Sc$_2$LuLaO$_6$ (Pmc2$_1$), temperature: 300 | Boltzmann equation in PET-MAD, on a structure that the potential relaxed and DFT didn't | lattice thermal conductivity in its best direction at 300 K by the Boltzmann equation in a learned potential 2.11 W/(m K) | lattice thermal conductivity in its worst direction at 300 K by the Boltzmann equation in a learned potential 1.50 W/(m K) | ratio of the best direction's lattice thermal conductivity to the worst's at 300 K by the Boltzmann equation in a learned potential 1.41 | mean lattice thermal conductivity with one isotope of each element at 300 K by the Boltzmann equation in a learned potential 1.77 W/(m K)